First-principles data

With r²SCAN, we obtain for orthorhombic Cs4Mo5O15(P2O7) (space group No. 20) an electric field gradient (EFG) Vzz at phosphorus nuclei of 5.00 ×10²¹ V/m² and an EFG asymmetry parameter η at the P site of 0.40. With r²SCAN, we obtain for hexagonal beryllium boride (BeB2) (space group No. 186) a logarithmic average phonon frequency ω_log in r2SCAN of 73.1 meV, a r2SCAN London penetration depth λL in the clean limit of 55 nm, a ξ0 (clean limit, r2SCAN) of 829 nm, a Fermi-surface variation of the superconducting energy gap Δ calculated with r2SCAN of 124 % and a λ⟨ω²⟩ (r2SCAN) of 2964 meV². Calculations on tetragonal CrPt intermetallic (space group No. 123) ([001] axis strained uniaxially by -1%) with r2SCAN+SOC yield a theoretical band gap of 0.0 eV. With GGA-PBEsol, we obtain for hexagonal Hf4O2AsTe (space group No. 187) (remark: without LO-TO splitting) a maximum zone-center phonon frequency (no LO-TO splitting) of 324 1/cm. Calculations on trigonal barium aluminum vanadium oxide (BaAlV2O8) (space group No. 164) with r²SCAN yield a molecular-field ordering temperature of 145 K, a Curie-Weiss temperature θCW of 145 K and a bandwidth of spin-wave excitations of 773 meV. With r2SCAN+rVV10, we obtain for SrY2Se3 (space group P-3m1) a second-order elastic constant C11 of 112 GPa, a second-order elastic constant C12 of 44.0 GPa, a second-order elastic constant C13 of 52.6 GPa, a second-order elastic constant C33 of 109 GPa, a second-order elastic constant C44 of 58.4 GPa and a second-order elastic constant C14 of 28.0 GPa. With r2SCAN+rVV10, we obtain for trigonal InGeTe3 (space group No. 162) a dE_g/dP of -191 meV/GPa, a theoretical slope of Eg versus the natural logarithm of volume of 4.37 eV, a theoretical slope of the minimum direct gap vs. ln(V/V0) of 2.66 eV and a bulk modulus B of 22.9 GPa. With PBEsol+DMFT, we obtain for monoclinic Nb2TaSiGe5 (space group No. 5) ((001) plane strained biaxially by +2.4%) a largest persistent d-electron local moment in the paramagnet of 0.098 Bohr magnetons, a highest instantaneous on-site magnetic moment of the d electrons of 1.728 Bohr magnetons and a quasiparticle mass enhancement factor m*/mb of 1.051. With r²SCAN, we obtain for tetragonal Pt5Zn4Ga intermetallic (space group No. 123) an atomic volume of 14 Å^3/atom. With r2SCAN+rVV10 with HSE06 band edges, we obtain for P42/mnm MgF2(110) on P42/mnm SnO2(100) a valence-band edge of MgF2 above that of SnO2 of -1.87 eV and a conduction-band edge of MgF2 above that of SnO2 of 4.90 eV. With r²SCAN, we obtain for tetragonal CuGa2AsTe2 (space group No. 119) a lowest zone-center optical phonon frequency (negative if imaginary) of 54.32 1/cm, a direction-averaged lattice contribution to the thermal conductivity at 300 K of 13.45 W/(m K), a phonon thermal conductivity κph in the plane normal to c at 300 K of 15.31 W/(m K) and a κl,avg (300 K, no isotope scattering) of 13.85 W/(m K). Calculations on a neutral Hf vacancy in Hf5Ge3 (space group P63/mcm) (site 4d at 1/3 2/3 0, Hf-rich) with r²SCAN yield an unrelaxed defect formation energy of 2.22 eV. With r²SCAN, we obtain for cubic Si3As4 (space group No. 215) (remark: signs depend on the cell's orientation) a piezoelectric charge constant (d14) of 4.1 pC/N. With HSE, we obtain for the Zn_Ga–Ga_i pair in hexagonal GaN (remark: Zn_Ga–Ga_i(0) has rearranged away from the named sites) a metastable (+1/0) defect level above the top of the valence band of 2.69 eV and a metastable (+1/0) defect level below the bottom of the conduction band of 0.51 eV. Calculations on hexagonal cesium tantalum telluride (CsTaTe3) (space group No. 194) with r2SCAN+rVV10 yield a density ρ of 6.50 g cm⁻³, a cohesive energy per atom of 4.07 eV per atom and a DOS at the Fermi level of 0.36 per eV per atom. With r2SCAN with HSE06 band edges, we obtain for the Lu/AlSb(110) interface (remark: this method failed a lab check: a barrier's change between two contacts on one III–V crystal; this method failed a lab check: a barrier's change between two nitrides or other such compounds on Si or Ge) a ΦBn of 0.667 eV and a ΦBp of 0.904 eV. Calculations on SrMgZnSn2 (space group P4/nmm) with r²SCAN yield a dip position in the reflection spectrum of 700 nm and a reflectivity at the dip wavelength of 44 %. With r2SCAN+rVV10, we obtain for cubic potassium ytterbium copper chloride (K2YbCuCl6) (space group No. 225) a 450 nm reflectance of 8 %, a 550 nm reflectance of 8 %, a 633 nm reflectance of 7 % and a 650 nm reflectance of 7 %. With r2SCAN+rVV10, we obtain for triclinic C21H16ClNO (space group No. 2) an electron density-of-states effective mass of 5.2 m0, a Nc at 300 K of 3e+20 per cm³, an E_CB2 − E_CB1 of 0.00 eV, an effective mass (holes) of 10 m0, a valence-band density-of-states effective mass of 7.0 m0 and a VB effective density of states at 300 K of 4.6e+20 per cm³. With HSE12, we obtain for tetragonal Zr3Fe intermetallic (space group No. 123) an electronic density of states near the Fermi level (within about 0.4 eV) of 0.737 states/eV per atom, a degree of spin polarisation around EF of -4.36 % and a max. atomic spin moment ms of 2.433 Bohr magnetons. With HSE, we obtain for the V_Cd (q = 0) defect (site 1 of 3) in monoclinic cadmium zinc oxide (Cd3Zn4O7) (space group No. 8) (28 atoms/cell) (remark: doubtful) a theoretical largest energy gap near the Fermi level of 0.543 eV. With r²SCAN, we obtain for MgB12C2 (space group Imma) a dE_g/dP of -3.8 meV/GPa, a theoretical slope of Eg versus the natural logarithm of volume of 0.89 eV, a theoretical slope of the minimum direct gap vs. ln(V/V0) of -0.08 eV and a bulk modulus B of 234 GPa. Calculations on rhombohedral titanium niobium carbide (Ti3NbC2) (space group No. 166) with r²SCAN yield an electric field gradient (EFG) Vzz at titanium nuclei of 0.91 ×10²¹ V/m², an EFG asymmetry parameter η at the Ti site of 0.17, a modulus of the titanium nuclear quadrupole coupling e²Qq/h of 5.42 MHz, a highest-frequency Ti NQR line of 1.16 MHz, an electric field gradient (EFG) Vzz at niobium nuclei of -0.22 ×10²¹ V/m² and an EFG asymmetry parameter η at the Nb site of 0.00. Calculations on rhombohedral cesium yttrium plutonium oxide (Cs3Y3PuO8) (space group No. 166) with r²SCAN yield an electron effective mass m* of 4.60 m0. Calculations on orthorhombic palladium boride (PdB) (space group No. 63) with HSE yield an atomic volume of 10 Å^3/atom. With HSE, we obtain for tetragonal Y2Ni4As3P (space group No. 115) a theoretical band gap of 0.0 eV. Calculations on orthorhombic strontium cobalt boride (Sr2CoB10) (space group No. 55) with r²SCAN yield an avg. Bader charge (Sr) of 1.47 e, an avg. Bader charge (Co) of 0.21 e and an avg. Bader charge (B) of -0.31 e. With r2SCAN+rVV10, we obtain for triclinic C32H16CuF12N8Sb2 (space group No. 2) a number of 3d electrons per copper atom in filled states of 9.3, a Cu 3d-band center vs. EF (occupied states) of -2.76 eV, a number of 5s electrons per antimony atom in filled states of 0.6, a Sb 5s-band center vs. EF (occupied states) of -9.86 eV, a number of 5p electrons per antimony atom in filled states of 0.8 and a Sb 5p-band center vs. EF (occupied states) of -6.73 eV. With r²SCAN, we obtain for TiTaMoRh (space group F-43m) a dip position in the reflection spectrum of 690 nm and a reflectivity at the dip wavelength of 57 %. Calculations on orthorhombic Ta4Rh5Ga intermetallic (space group No. 47) with r²SCAN yield an ε2^inter(0.5 eV) of 73, an ε2^inter(0.75 eV) of 47, an ε2^inter(1 eV) of 33, an ε2^inter(1.25 eV) of 23, an ε2^inter(1.5 eV) of 23 and an ε2^inter(2 eV) of 24. With PBEsol+DMFT, we obtain for orthorhombic Co2Si a largest persistent d-electron local moment in the paramagnet of 0.266 Bohr magnetons and a highest instantaneous on-site magnetic moment of the d electrons of 1.397 Bohr magnetons. With r²SCAN, we obtain for the V_Al (q = 0) defect in 2H-CuAlO2 (under aluminum-rich conditions) an unrelaxed defect formation energy of 11.18 eV.